MS2 predicts that PtAl2 (platinum dialuminide) [No. 123] has a cell volume V (Z = 1) of 52.37 Å³.
r2SCAN+rVV10 gives TiCu2Si2 [No. 139] a unit cell volume (Z = 2) of 133.3 Å³.
DFT-LDA gives MgZnO2 [P-1] a cell volume V of 147.6 Å³ and a number of atoms in the cell of 16.
OFR2 gives Nb3TiC2Sn2 [No. 156] a unit-cell volume (8 atoms) of 123.6 Å³.